Calculated properties

MgCd2I6 (magnesium cadmium iodide) (P-31m, No. 162) by r2SCAN+rVV10 -> unit cell volume (9 atoms) 318.7 Å³
Ba2SrSb2 (barium strontium antimonide) (P-3m1, No. 164) by PET-OMat-S+D3(BJ) (machine-learned potential) -> unit cell volume (5 atoms) 209.2 Å³
ZrNb2Ge2 (zirconium niobium germanide) (P4/mbm, No. 127) by DFT (r2SCAN) -> unit cell volume (Z = 2) 175.2 Å³
CCl3F3Si (C2/m, No. 12) by PET-MAD-S 1.6+D3(BJ) (machine-learned potential) -> cell volume V 654.5 Å³, number of formula units Z 4
Ir3RhAl4 (Im-3m) by DFT (r2SCAN) -> conventional cell volume (16 atoms) 214.0 Å³
TlSr2Cu2AmO7 (Pmm2, No. 25) by r2SCAN+U -> conventional cell volume (13 atoms) 178.0 Å³, volume per atom 13.69 Å³
cuprite (Cu2O) by DFT (PBE) -> volume of the conventional unit cell 79.98 Å³, number of atoms in the cell 6, volume per atom 13.33 Å³
intermetallic Pd2Al (Fm-3m, No. 225) by DFT (PBEsol) -> unit-cell volume (Z = 4) 189.7 Å³, volume per atom 15.81 Å³